First-principles data

Within rev-vdW-DF2, WReS4 (space group P-6m2) is found to have a cell volume of 107.0 Å³ and a number of formula units Z of 1.
Within PET-OMat-S (machine-learned potential), Sc2FeVO6 (space group R3, #146) is found to have a cell volume V (hexagonal axes) of 337.5 Å³ and a number of formula units Z of 3.
CdSnP2 chalcopyrite was studied in PET-OMat-S (machine-learned potential), where its cell volume equals 419.5 Å³, its number of formula units Z equals 4 and its volume per atom equals 26.22 Å³.
Within DFT (PBEsol), CaZnO2 (space group P4/mmm, #123) is found to have a unit cell volume (Z = 1) of 48.40 Å³.
Within r2SCAN meta-GGA, RbLi6(BO3)2F (space group Pnma, #62) is found to have a volume of the conventional unit cell (Z = 4) of 683.5 Å³.
Within SevenNet-l3i5 (machine-learned potential), ZrSnS2Te2 (space group Cc) (remark: doubtful: it relaxed to a cell whose proportions differ from the given one's by over 8%) is found to have a volume of the unit cell (Z = 4) of 767.5 Å³.
CaNiV3O10 (space group P-1, #2) was studied in PBE+U, where its unit-cell volume (30 atoms) equals 392.4 Å³.
Within DFT (PBEsol), BaBPF10 (space group P-62m, #189) is found to have a volume of the conventional unit cell (Z = 3) of 597.5 Å³.
diamond cubic Pb was studied in DFT (PBEsol), where its unit-cell volume equals 328.8 Å³ and its number of atoms in the cell equals 8.
Within HSE06 hybrid DFT, PbGe3Te8 (space group P422) is found to have a cell volume of 350.1 Å³ and a number of atoms in the cell of 12.
Ga5Al (space group Cmmm) was studied in r2SCAN meta-GGA, where its conventional cell volume (12 atoms) equals 208.6 Å³.
Within r²SCAN+rVV10, Si3As2Se3 (space group Cmc21) is found to have a unit-cell volume (32 atoms) of 752.0 Å³.
Cu3Se2S (space group P6_3/mmc, #194) was studied in r²SCAN+rVV10, where its unit cell volume (Z = 2) equals 220.8 Å³.
Within HSE06 hybrid DFT, MoNi5 (space group P-62m, #189) is found to have a volume of the unit cell of 66.61 Å³, a number of formula units Z of 1 and a volume per atom of 11.10 Å³.
Within DFT (PBEsol), HfZrTi2Mn2Ru2 (space group P-4m2, #115) is found to have a volume of the conventional unit cell (8 atoms) of 118.3 Å³ and a volume per atom of 14.78 Å³.
In6S7 (space group P2_1/m, #11) was studied in r²SCAN0, where its volume of the unit cell (26 atoms) equals 602.7 Å³.